DFT results

Task: estimate the DFT (r2SCAN) result for Ga1 La1 N1 Pt1 [#129].
Answer: E_form -1.18 eV atom⁻¹

Q: What does DFT (r2SCAN) give for ordered PdIn0.75Ga0.25 [#144]?
A: The E_form is -0.57 eV atom⁻¹.

Q: What does r²SCAN+rVV10 give for Ca2 Cl9 Mg1 Rb3 [#164]?
A: The E_form is -2.52 eV atom⁻¹.

Task: estimate the SevenNet-l3i5 (machine-learned potential) result for NaRuBi2O6 [R3].
Answer: E_form -1.19 eV atom⁻¹

Task: estimate the RPA@r²SCAN result for Mo1 Ru1 [#59] (remark: doubtful: it includes the strain energy of another functional's geometry).
Answer: E_form 0.12 eV atom⁻¹

Task: estimate the DFT (r2SCAN) result for In3 La2 Pt4 [#64].
Answer: E_form -0.95 eV atom⁻¹

Q: What does vdW-DF3-opt1 give for In3 La1 Sc2 [#123]?
A: The E_form is -0.51 eV atom⁻¹.

Task: estimate the r²SCAN+rVV10 result for Li2In4GaAlSb4Te4 [P-42m].
Answer: E_form -0.47 eV atom⁻¹

Task: estimate the DFT (LDA) result for double perovskite lanthanum magnesium titanate.
Answer: E_form -3.63 eV atom⁻¹

Q: What does r²SCAN+rVV10 give for Ba1 S16 Ti8 [#164]?
A: The E_form is -1.64 eV atom⁻¹.

Q: What does r²SCAN+rVV10 give for C10H7F2N3O [#2]?
A: The E_form is -0.23 eV atom⁻¹.

Q: What does BEEF-vdW give for Cd6SSe2Te3 [Pm] (remark: doubtful: it includes the strain energy of another functional's geometry)?
A: The E_form is -0.52 eV atom⁻¹.